Simulation summary

Q: What does r2SCAN+rVV10 give for CsLiPu2Se4 (cesium lithium plutonium selenide) in Cmcm, No. 63?
A: The unit-cell volume is 926.7 Å³ and the number of formula units Z is 4.

Task: estimate the r2SCAN+U result for Fe3VO6 in P-1.
Answer: volume of the conventional unit cell (Z = 2) 222.2 Å³

Task: estimate the DFT (r2SCAN) result for Nb5Sb4 in I4/m.
Answer: unit cell volume (18 atoms) 386.3 Å³ and volume per atom 21.46 Å³

Task: estimate the MACE-MPA-0 (machine-learned potential) result for Li3SbSe2Te2 in Cmm2, No. 35.
Answer: volume of the conventional unit cell 578.5 Å³, number of formula units Z 2 and volume per atom 36.16 Å³